Computed values

With DD-RSH-CAM, we obtain for O vacancy in Ruddlesden-Popper SrLa2Al2O7 (I4/mmm) (site 2b at 0 0 0.5) (remark: further charges may be stable) a transition level above valence band (+2/+1) of 4.49 eV, a transition level below conduction band (+2/+1) of 1.15 eV, a transition level above valence band (+1/0) of 5.05 eV and a transition level below conduction band (+1/0) of 0.58 eV.
Calculations on Tm on K's site in K2ZrSi3O9 (P63/m) with r²SCAN with HSE06 band edges (remark: further charges may be stable; 4f levels left out) yield a transition level above valence band (+2/+1) of 5.12 eV, a transition level below conduction band (+2/+1) of 1.56 eV, a transition level above valence band (+1/0) of 5.96 eV and a transition level below conduction band (+1/0) of 0.72 eV.
Calculations on substitutional B on the Si site in non-crystalline Si–N–O (40 at.% Si, 40 at.% N and 20 at.% O) (mean value for the sites sampled) with r²SCAN (remark: the same calculation in HSE06 failed its lab check in oxides; a learned potential made the glass) yield a transition level above valence band (0/-1) of 0.54 eV.
Calculations on Mg on Hf's site next to Mg on Hf's site in HfO2 (Pca21) with HSE06 (remark: Mg_Hf–Mg_Hf(-4) may not be converged) yield a transition level above valence band (-2/-4) of 2.02 eV and a transition level below conduction band (-2/-4) of 4.06 eV.
With DD-RSH-CAM, we obtain for substitutional Al on the Ti site in Sr₂TiO₃F₂ (P4/nmm, no. 129) (remark: further charges may be stable) a transition level above valence band (0/-1) of 1.95 eV and a transition level below conduction band (0/-1) of 4.20 eV.
Calculations on substitutional Al on the Hf site in MgHfN₂ (I4₁/amd, no. 141) with r²SCAN with HSE06 band edges yield a transition level above valence band (0/-1) of 0.01 eV and a transition level below conduction band (0/-1) of 1.78 eV.
Calculations on a defect pair of substitutional vanadium on the Si site and substitutional Mg on the Si site in 4H-silicon carbide (P6₃mc, no. 186) with r²SCAN (remark: at or just beyond a band edge in HSE06) yield a transition level above valence band (-2/-3) of 2.95 eV.
With r²SCAN, we obtain for the Y–La complex (Y(Zr)–La(Hf)) in HZO (Pc, no. 7) (atomically ordered alloy) (remark: the host may rearrange around La_Hf–Y_Zr(+1)) a transition level above valence band (+1/0) of -0.10 eV.
Calculations on the H–N complex (Hᵢ–N(O)) in hexagonal lanthanum oxide (P-3m1, no. 164) with PBE0 (remark: N_O–H_i(+5) may not be converged; the host may rearrange around N_O–H_i(+2)) yield a transition level above valence band (+5/+2) of 1.90 eV.
With HSE06, we obtain for a Si antisite on the Be site in orthorhombic beryllium silicon nitride (remark: further charges may be stable) a transition level above valence band (+2/0) of 4.68 eV and a transition level below conduction band (+2/0) of 1.82 eV.
Calculations on substitutional P on the Si site in silver metasilicate (P2₁2₁2₁, no. 19) with r²SCAN with HSE06 band edges yield a transition level above valence band (+1/0) of 1.93 eV and a transition level below conduction band (+1/0) of 0.09 eV.
Calculations on interstitial Cu in gold(III) oxide (Fdd2, no. 43) with HSE06 yield a transition level above valence band (+2/+1) of 0.47 eV, a transition level below conduction band (+2/+1) of 2.05 eV, a transition level above valence band (+1/0) of 2.33 eV and a transition level below conduction band (+1/0) of 0.18 eV.
Calculations on a Te antisite on the Bi site in bismuth telluride (C2/m, no. 12) (4i Wyckoff site with reduced coordinates (0.23, 0, 0.69)) with HSE06 yield a transition level above valence band (+1/0) of 0.54 eV and a transition level below conduction band (+1/0) of 0.00 eV.
With HSE06, we obtain for Hf on Al's site next to Zn on Al's site in wurtzite AlN (P63mc) (remark: at or just beyond a band edge in HSE06) a transition level above valence band (-1/-2) of 5.95 eV and a transition level below conduction band (-1/-2) of -0.35 eV.
With r²SCAN with HSE06 band edges, we obtain for substitutional S on the O site in tetragonal zirconia (remark: further charges may be stable) a transition level above valence band (+2/0) of 2.55 eV and a transition level below conduction band (+2/0) of 3.16 eV.
Calculations on substitutional P on the Si site in Ca₂TiSnSi₂O₁₀ (P-1, no. 2) with r²SCAN with HSE06 band edges (remark: further charges may be stable) yield a transition level above valence band (+1/0) of 3.83 eV and a transition level below conduction band (+1/0) of 1.22 eV.